First-principles data

compound; symmetry; system; experiment; method; remark; result
KHg2SeBr8; P-1; -; -; HSE; -; theoretical band gap 1.2 eV
ZnBeTe2; Pmn21; -; -; r²SCAN+rVV10; -; "highest phonon frequency 487 cm-1; highest longitudinal phonon frequency at gamma 487 cm-1; mean phonon frequency 202 cm-1; Debye temperature of the mean phonon frequency 387 K; widest phonon gap 182 cm-1; zero point energy 37.5 meV/atom"
MgO; Fm-3m; -; density = 3.58 g/cm³ (Irtran 5); r²SCAN+D3(BJ); -; "density 3.679 g/cm³; mean distance to the nearest neighbour 2.087 Å; mean distance from Mg to its 2 nearest neighbours 2.087 Å"
titanium tungsten germanide Ti2WGe2; P4/mbm, no. 127; -; -; r²SCAN; metallic, and in good metals electrons carry most of the heat; "bulk over shear modulus 2.01; longitudinal sound speed 5.69 km/s; transverse sound speed 3.11 km/s; mean sound speed 3.47 km/s; Debye temperature 414 K; minimum lattice thermal conductivity 1.1 W/(m K)"
intermetallic MnNiCuGa; F-43m, no. 216; -; -; r²SCAN; -; bulk modulus 147 GPa
LaIn(AsO4)2; I-4; at 600 K; -; r²SCAN; -; "lattice thermal conductivity (a) 1.4 W/(m K); lattice thermal conductivity (b) 1.4 W/(m K); lattice thermal conductivity (c) 0.98 W/(m K)"
monoclinic dysprosium oxide; C2/m, no. 12; -; -; r²SCAN; -; "rms displacement at 298 K (Dy, a) 0.072 Å; rms displacement at 298 K (Dy, b) 0.062 Å; rms displacement at 298 K (Dy, c) 0.069 Å; rms displacement at 298 K (O, a) 0.089 Å; rms displacement at 298 K (O, b) 0.077 Å; rms displacement at 298 K (O, c) 0.081 Å"
CaCuGe2; Cmcm; (100) surface; -; r²SCAN; -; surface energy 0.9 J/m2
C4H8N2O2; Pbca, no. 61; -; -; r²SCAN with spin–orbit coupling; -; r2SCAN gap with the coupling 4.95 eV
FePdTe4; P2/m; -; -; r²SCAN+rVV10; -; theoretical band gap 0.0 eV
indium gallium aluminum arsenide InGa2AlAs4; Pmm2, no. 25; biaxially strained by -1.6% in the (001) plane; -; r²SCAN; -; lowest optical phonon at the zone centre (negative if imaginary) 55.36 cm⁻¹
scandium nitride Sc5N4; C2/m, no. 12; spin-orbit: if heavy; -; r²SCAN; -; "phonon-limited resistivity at 300 K along the best direction in r2SCAN, with any correction for spin-orbit coupling 12.49 μΩ cm; ratio of the highest to the lowest resistivity by direction in r2SCAN, with any correction for spin-orbit coupling 3.72; phonon-limited resistivity at 77 K by Ziman's formula 0.61 μΩ cm; rise of the phonon-limited resistivity with temperature at 300 K in r2SCAN, with any correction for spin-orbit coupling 0.511 % per K; Drude lifetime of the electrons at 300 K in r2SCAN, with any correction for spin-orbit coupling 27.7 fs; plasma energy in r2SCAN, with any correction for spin-orbit coupling 3.09 eV"
intermetallic ZrPd6Al5; Cmmm, no. 65; -; -; r²SCAN; -; resistivity times mean free path along worst axis 28.4 ×10⁻¹⁶ Ω m²
C12H15NO4S; P-1, no. 2; -; -; r²SCAN+rVV10; -; mean electron effective mass 7.50 m_e
NH4Ge3O4(BO4); P-1; -; -; HSE; -; "theoretical least direct gap 5.33 eV; theoretical band gap with spin-orbit coupling 5.30 eV"
Y2B3C2; Cmmm, no. 65; neutral V_C defect, C-rich growth conditions; -; r²SCAN; -; unrelaxed formation energy 2.46 eV